DFT results

RuSrO3 [Imma] by MACE-MPA-0 (machine-learned potential) -> unit cell volume (20 atoms) 251.1 Å³, volume per atom 12.55 Å³
CaF2-type Ga2Pt by r2SCAN -> unit-cell volume (Z = 4) 209.2 Å³
NaAsSeTe [P3m1] by MACE-MPA-0 (machine-learned potential) -> cell volume V 135.0 Å³, number of formula units Z 1
MnW2Ti [F-43m] by MACE-MPA-0 (machine-learned potential) -> conventional cell volume (Z = 4) 239.6 Å³
HgPbS2 [Amm2] by r²SCAN+rVV10+SOC -> volume of the unit cell 193.1 Å³, number of atoms in the cell 8
Y3ScO6 [Cmc21] by r2SCAN -> unit-cell volume 539.2 Å³, number of formula units Z 4
In3AgK2Se6 [C2/c] by BEEF-vdW -> unit-cell volume 3116 Å³, number of atoms in the cell 96, volume per atom 32.46 Å³
FeCaLiN2 [P2_1/c] by r2SCAN -> cell volume V (Z = 4) 229.6 Å³
IrHfSi [Pnma] by r2SCAN -> cell volume V 187.8 Å³, number of formula units Z 4, volume per atom 15.65 Å³
GaCd2AgTe4 [I-42m] by r2SCAN -> cell volume (16 atoms) 526.6 Å³
YPdGe [Imm2] by r2SCAN -> conventional cell volume 700.2 Å³, number of atoms in the cell 36
HgCd2SeTe2 [C2] by PBEsol -> conventional cell volume 338.4 Å³, number of atoms in the cell 12
Hf3Si2 [P4/mbm] by r2SCAN -> unit cell volume 179.3 Å³, number of formula units Z 2
Rb2SnCd2Te4 [C2/m] by r2SCAN -> volume of the unit cell (Z = 2) 664.2 Å³
IrPtSi [P4/nmm] by r²SCAN+rVV10 -> volume of the conventional unit cell (Z = 2) 88.55 Å³
CrCuRbN2 [P-4m2] by PET-OMat-S (machine-learned potential) -> volume of the conventional unit cell 81.48 Å³, number of formula units Z 1